Calculated properties

amorphous Fe-Zr-Sc (19 at.% Zr and 12 at.% Sc, balance Fe) was studied in DFT-r2SCAN (remark: a learned potential made the glass; this method failed its lab check), where its vibrational thermal conductivity at 300 K equals 0.71 W/(m K).

amorphous Fe-Hf-B (17 at.% Hf and 14 at.% B, balance Fe) was studied in DFT-r2SCAN (remark: a learned potential made the glass; this method failed its lab check), where its vibrational thermal conductivity at 300 K equals 0.60 W/(m K).

Within DFT-r2SCAN, amorphous W58Cu25Fe17 (remark: a learned potential made the glass; some cells are partly ordered; this method failed its lab check) is found to have a vibrational thermal conductivity at 300 K of 0.54 W/(m K).